Calculated properties

Sc<sub>2</sub>NbZn [P4/mmm], on the lattice of Sc2ZrZn by PET-MAD-S 1.6 (machine-learned potential) → lowest optical phonon at the zone centre (negative if imaginary) 110.4 cm⁻¹
CaRhRuO<sub>6</sub> [P-31c] by r2SCAN → mean phonon frequency 353 cm-1, Debye temperature of the mean phonon frequency 677 K, widest phonon gap 63 cm-1, zero point energy 65.6 meV/atom, isochoric specific heat at 298 K 0.507 J/(g K)
C<sub>13</sub>H<sub>14</sub>Cl<sub>2</sub>N<sub>2</sub>O<sub>2</sub>RuS [P-1] by r2SCAN+rVV10 → mean Bader basin volume (N) 11.7 Å³, mean Bader basin volume (H) 6.2 Å³, mean Bader basin volume (Ru) 12.2 Å³, mean Bader basin volume (C) 11.0 Å³, mean Bader basin volume (O) 15.4 Å³, mean Bader basin volume (S) 15.2 Å³
La<sub>10</sub>Ge<sub>3</sub>Bi<sub>3</sub> [P-62m] by r2SCAN → magnetisation 0.11 T, spin polarisation at Fermi level 18 %
TlMnIBr<sub>2</sub> [P2<sub>1</sub>/m] by r2SCAN+U+rVV10 → distance to the next valence band of its spin 0.02 eV
selenium disulphide [P1] by r2SCAN+rVV10 → hole mass (at 28° from the normal to the bc plane) 0.94 m_e, hole mass (at 30° from c) 2.1 m_e, hole mass (at 20° from b) 5.0 m_e
CsK<sub>2</sub>TlBr<sub>4</sub> [P2/m] by r2SCAN+rVV10 shifted to the HSE06 gap → refractive index at long wavelengths 1.75, electronic permittivity 3.07, refractive index at 589 nm 1.79, birefringence at long wavelengths 0.018, birefringence at 589 nm 0.021, Abbe number 25
Pb8Zn(BO3)6 [R-3] by r2SCAN → mean on site force constant (Pb) 122 N/m, mean on site force constant (Zn) 113 N/m, mean on site force constant (B) 583 N/m, mean on site force constant (O) 279 N/m